Simulation summary

PET-OMat-S (machine-learned potential) run on wolframite-type MgWO4 [P2/c] finished: unit cell volume = 137.4 Å³, number of formula units Z = 2, volume per atom = 11.45 Å³
DFT (PBE) run on bismuth antimonide [P21/m, No. 11] finished: unit cell volume = 139.2 Å³, number of atoms in the cell = 4
DFT-LDA run on NpCo2Si2 [I4/mmm, No. 139] (remark: not the ground state) finished: unit cell volume = 137.2 Å³, number of formula units Z = 2
AM05 run on strontium iron tungstate [Fm-3m, No. 225] finished: unit cell volume = 495.3 Å³, number of formula units Z = 4
DFT (PBEsol) run on CdZnGeO4 [Pmma, No. 51] finished: unit cell volume = 165.8 Å³, number of formula units Z = 2
DFT (r2SCAN) run on MnRh2Ir2Ga3 [F-43m] finished: unit cell volume (Z = 16) = 1759 Å³, volume per atom = 13.74 Å³
PET-OMAD-S (machine-learned potential) run on TlBPAs [R3m] finished: unit cell volume (hexagonal axes) = 236.7 Å³, number of atoms in the cell = 12
r²SCAN+U run on CaFe6O10 [P-1, No. 2] finished: unit cell volume = 799.7 Å³, number of atoms in the cell = 68
DFT (r2SCAN) run on W4FeCoB4 [C2/m, No. 12] finished: unit cell volume = 204.1 Å³, number of atoms in the cell = 20
DFT (r2SCAN) run on CsTiNbVW8Si22N44 [Pm, No. 6] finished: unit cell volume = 1043 Å³, number of formula units Z = 1
MACE-MPA-0 (machine-learned potential) run on Sc2TaNbO8 [C2, No. 5] finished: unit cell volume = 273.9 Å³, number of atoms in the cell = 24
r²SCAN+U+rVV10 run on NiCl2·6H2O [C2/m] finished: unit cell volume = 381.4 Å³, number of atoms in the cell = 42
SCAN run on Ba24LaO25 [I4/m, No. 87] finished: unit cell volume (Z = 2) = 2099 Å³
MACE-MPA-0 (machine-learned potential) run on TaSnC2 [P-4m2, No. 115] finished: unit cell volume (4 atoms) = 62.58 Å³
DFT (r2SCAN) run on Sc2WNi2C5 [I4/mmm, No. 139] finished: unit cell volume (Z = 2) = 199.8 Å³
DFT (r2SCAN) run on TiMnPd2 [I4/mmm, No. 139] finished: unit cell volume (Z = 2) = 120.2 Å³, volume per atom = 15.02 Å³
DFT (r2SCAN) run on CuIn3P2S2 [P-4m2, No. 115] finished: unit cell volume (Z = 1) = 187.5 Å³
r²SCAN+D3(BJ) run on Bi4S3 [R-3m, No. 166] finished: unit cell volume (hexagonal axes, Z = 6) = 1202 Å³
DFT (PBEsol) run on CsRbNaYCl6 [F-43m] finished: unit cell volume = 1194 Å³, number of formula units Z = 4
DFT (r2SCAN) run on Ni2AuIn [P6mm, No. 183] finished: unit cell volume (Z = 3) = 195.3 Å³
DFT (r2SCAN) run on Ca2YSbO6 [Fm-3m, No. 225] finished: unit cell volume (40 atoms) = 558.1 Å³
HSE06+D3 run on InPS4 [I-4, No. 82] finished: unit cell volume = 277.1 Å³, number of formula units Z = 2
DFT (PBE) run on PdCoSi2 [P4mm] finished: unit cell volume (12 atoms) = 155.1 Å³
r²SCAN+rVV10 run on La4YP5 [I4/m, No. 87] finished: unit cell volume = 534.2 Å³, number of formula units Z = 2, volume per atom = 26.71 Å³